Simulation summary

formula; symmetry; system; method; result
BaTa2O6; C2/m; at 300 K; r2SCAN meta-GGA; "50% quantile of the κL-weighted phonon frequency distribution for a 100 nm grain size 83 cm-1; 90% quantile of the κL-weighted phonon frequency distribution for a 100 nm grain size 413 cm-1"
MnFeS₂; P4̄m2; T/K = 600; r2SCAN+rVV10; "50% quantile of the κL-weighted phonon frequency distribution for a 100 nm grain size 66 cm-1; 90% quantile of the κL-weighted phonon frequency distribution for a 100 nm grain size 152 cm-1"
Sr₅P₄; Cmce; T/K = 300; r2SCAN+rVV10; "50% quantile of the κL-weighted phonon frequency distribution for a 100 nm grain size 50 cm-1; 90% quantile of the κL-weighted phonon frequency distribution for a 100 nm grain size 139 cm-1"
Ba₇Ti₂Nb₄O₂₁; R3̄m; T/K = 300; r2SCAN meta-GGA; "50% quantile of the κL-weighted phonon frequency distribution for a 100 nm grain size 65 cm-1; 90% quantile of the κL-weighted phonon frequency distribution for a 100 nm grain size 271 cm-1"
strontium thioaluminate; Fddd; T/K = 600; r2SCAN meta-GGA; "50% quantile of the κL-weighted phonon frequency distribution for a 100 nm grain size 50 cm-1; 90% quantile of the κL-weighted phonon frequency distribution for a 100 nm grain size 235 cm-1"
Zr3Ni3Sb4; I-43d; at 300 K; r2SCAN meta-GGA; "50% quantile of the κL-weighted phonon frequency distribution for a 100 nm grain size 66 cm-1; 90% quantile of the κL-weighted phonon frequency distribution for a 100 nm grain size 141 cm-1"
yttrium pentaphosphide; P2₁/m; T/K = 600; r2SCAN meta-GGA; "50% quantile of the κL-weighted phonon frequency distribution for a 100 nm grain size 83 cm-1; 90% quantile of the κL-weighted phonon frequency distribution for a 100 nm grain size 167 cm-1"
MgAgP; F4̄3m; T/K = 300; r2SCAN meta-GGA; "50% quantile of the κL-weighted phonon frequency distribution for a 100 nm grain size 49 cm-1; 90% quantile of the κL-weighted phonon frequency distribution for a 100 nm grain size 187 cm-1"
CoMnSc₂O₆; P2₁/c; T/K = 600; r2SCAN+U; "50% quantile of the κL-weighted phonon frequency distribution for a 100 nm grain size 95 cm-1; 90% quantile of the κL-weighted phonon frequency distribution for a 100 nm grain size 407 cm-1"
BiNi₂BP₂O₁₀; P2₁/m; T/K = 600; r2SCAN+U; "50% quantile of the κL-weighted phonon frequency distribution for a 100 nm grain size 63 cm-1; 90% quantile of the κL-weighted phonon frequency distribution for a 100 nm grain size 363 cm-1"
MnV₃S₈; P6₃mc; T/K = 300; r2SCAN meta-GGA; "50% quantile of the κL-weighted phonon frequency distribution for a 100 nm grain size 58 cm-1; 90% quantile of the κL-weighted phonon frequency distribution for a 100 nm grain size 109 cm-1"
Gd2VO4(AsO4); I-4m2; at 600 K; r2SCAN meta-GGA; "50% quantile of the κL-weighted phonon frequency distribution for a 100 nm grain size 70 cm-1; 90% quantile of the κL-weighted phonon frequency distribution for a 100 nm grain size 171 cm-1"
RbMgP; P4/nmm; at 600 K; r2SCAN+rVV10; "50% quantile of the κL-weighted phonon frequency distribution for a 100 nm grain size 57 cm-1; 90% quantile of the κL-weighted phonon frequency distribution for a 100 nm grain size 234 cm-1"
NiFeO3; R3; at 600 K; r2SCAN+U; "50% quantile of the κL-weighted phonon frequency distribution for a 100 nm grain size 106 cm-1; 90% quantile of the κL-weighted phonon frequency distribution for a 100 nm grain size 226 cm-1"
ordered ZnTe₀.₅S₀.₅; Cm; T/K = 600; r2SCAN meta-GGA; "50% quantile of the κL-weighted phonon frequency distribution for a 100 nm grain size 48 cm-1; 90% quantile of the κL-weighted phonon frequency distribution for a 100 nm grain size 97 cm-1"
Cu2InGaS4; I-4; at 600 K; r2SCAN meta-GGA; "50% quantile of the κL-weighted phonon frequency distribution for a 100 nm grain size 44 cm-1; 90% quantile of the κL-weighted phonon frequency distribution for a 100 nm grain size 74 cm-1"
olivine-type CaYGaO4; Pnma; at 300 K; r2SCAN meta-GGA; "50% quantile of the κL-weighted phonon frequency distribution for a 100 nm grain size 88 cm-1; 90% quantile of the κL-weighted phonon frequency distribution for a 100 nm grain size 195 cm-1"
ordered CaSe₀.₂₅S₀.₇₅; P2/c; T/K = 300; r2SCAN meta-GGA; "50% quantile of the κL-weighted phonon frequency distribution for a 100 nm grain size 94 cm-1; 90% quantile of the κL-weighted phonon frequency distribution for a 100 nm grain size 199 cm-1"
barium orthogermanate; Pnma; T/K = 300; r2SCAN meta-GGA; "50% quantile of the κL-weighted phonon frequency distribution for a 100 nm grain size 43 cm-1; 90% quantile of the κL-weighted phonon frequency distribution for a 100 nm grain size 180 cm-1"
Mn₃B₇O₁₃F boracite; -; T/K = 300; r2SCAN+U; "50% quantile of the κL-weighted phonon frequency distribution for a 100 nm grain size 86 cm-1; 90% quantile of the κL-weighted phonon frequency distribution for a 100 nm grain size 324 cm-1"
Sr₃Ta₂O₈; C2/c; T/K = 600; r2SCAN meta-GGA; "50% quantile of the κL-weighted phonon frequency distribution for a 100 nm grain size 51 cm-1; 90% quantile of the κL-weighted phonon frequency distribution for a 100 nm grain size 188 cm-1"
Rb3Ta(O2)4; I-42m; at 300 K; r2SCAN meta-GGA; 50% quantile of the κL-weighted phonon frequency distribution for a 100 nm grain size 40 cm-1
Fe₂O(PO₄); C2/c; T/K = 300; r2SCAN+U; "50% quantile of the κL-weighted phonon frequency distribution for a 100 nm grain size 106 cm-1; 90% quantile of the κL-weighted phonon frequency distribution for a 100 nm grain size 244 cm-1"
ordered MoTe₀.₅Se₁.₅; P6̄m2; T/K = 300; r2SCAN+rVV10; "50% quantile of the κL-weighted phonon frequency distribution for a 100 nm grain size 82 cm-1; 90% quantile of the κL-weighted phonon frequency distribution for a 100 nm grain size 132 cm-1"
CuCo₂(AsO₄)₂; P1̄; T/K = 600; r2SCAN+U; "50% quantile of the κL-weighted phonon frequency distribution for a 100 nm grain size 71 cm-1; 90% quantile of the κL-weighted phonon frequency distribution for a 100 nm grain size 188 cm-1"
CuIn₅S₈; C2; T/K = 600; r2SCAN meta-GGA; "50% quantile of the κL-weighted phonon frequency distribution for a 100 nm grain size 38 cm-1; 90% quantile of the κL-weighted phonon frequency distribution for a 100 nm grain size 67 cm-1"
BaMn(SeO₄)₂; R3̄; T/K = 300; r2SCAN+U; "50% quantile of the κL-weighted phonon frequency distribution for a 100 nm grain size 61 cm-1; 90% quantile of the κL-weighted phonon frequency distribution for a 100 nm grain size 166 cm-1"
vanadium monoselenide; P6₃/mmc; T/K = 300; r2SCAN meta-GGA; "50% quantile of the κL-weighted phonon frequency distribution for a 100 nm grain size 120 cm-1; 90% quantile of the κL-weighted phonon frequency distribution for a 100 nm grain size 183 cm-1"
Sr₂FeAsO₆; Fm3̄m; T/K = 600; r2SCAN+U; "50% quantile of the κL-weighted phonon frequency distribution for a 100 nm grain size 123 cm-1; 90% quantile of the κL-weighted phonon frequency distribution for a 100 nm grain size 325 cm-1"
Ca₃Zn₃Te₂O₁₂; Ia3̄d; T/K = 300; r2SCAN meta-GGA; "50% quantile of the κL-weighted phonon frequency distribution for a 100 nm grain size 62 cm-1; 90% quantile of the κL-weighted phonon frequency distribution for a 100 nm grain size 144 cm-1"
MgMnSbO₆; P3̄1c; T/K = 300; r2SCAN+U; "50% quantile of the κL-weighted phonon frequency distribution for a 100 nm grain size 94 cm-1; 90% quantile of the κL-weighted phonon frequency distribution for a 100 nm grain size 231 cm-1"
Nd2Ta2O7Cl2; C2/m; at 300 K; r2SCAN meta-GGA; "50% quantile of the κL-weighted phonon frequency distribution for a 100 nm grain size 82 cm-1; 90% quantile of the κL-weighted phonon frequency distribution for a 100 nm grain size 288 cm-1"